Calculated properties

KScSe2 in P-3m1, no. 164 / r²SCAN+D3(BJ) / formation energy per atom -1.9 eV per atom
Li4NiNbO6 in C2, no. 5 / r²SCAN+U / hole effective mass along [010] 1.8 m_e / mh* (18° from c*) 2.4 m_e / hole eff. mass (18° from a) 19 m_e
In2AsP in P4/mmm, no. 123, under +2.25% shear between [001] and [110] / DFT-LDA / computed energy gap 0.0 eV
La3Au2In4 in C2/m, no. 12 / r2SCAN meta-GGA / small-sphere absorption in water over the 400–700 nm range 16 μm²/μm³ / small-sphere absorption in water over the 700–1350 nm range 4.2 μm²/μm³
Ag2TiF7 in C2/c, no. 15 / r2SCAN meta-GGA / bulk elastic modulus 51 GPa
orthorhombic perovskite CaCoO3 in Pnma, no. 62 / HSE06 hybrid DFT / max. abs. magnetic moment per Co atom (within atomic spheres) 2.35 μB / max. abs. magnetic moment per O atom (within atomic spheres) 0.15 μB
PdZnInGa in I4mm, no. 107 / r2SCAN meta-GGA / resistivity–mean free path product along the worst axis 10.5 ×10⁻¹⁶ Ω m²
CaZrB4 in P6/mmm, no. 191 / r2SCAN meta-GGA / real part of the dielectric function at 633 nm 6.8 / imaginary part of the dielectric constant at a wavelength of 633 nm 8.7